Simulation summary

formula  symmetry  functional  result
WHfSe4  Pmn21  rev-vdW-DF2  unit cell volume (12 atoms) 268.5 Å³; volume per atom 22.37 Å³
Li2 Se3 Si1  Imm2, no. 44  SevenNet-0 (machine-learned potential)  unit cell volume 281.8 Å³; number of atoms in the cell 12
Ge1 Hf1 N8 Si4  Pm, no. 6  PET-MAD-S 1.6+D3(BJ) (machine-learned potential)  unit cell volume 162.4 Å³; number of atoms in the cell 14; volume per atom 11.60 Å³
RbAuSe  Cmcm  r2SCAN+rVV10  unit cell volume (12 atoms) 375.1 Å³; volume per atom 31.26 Å³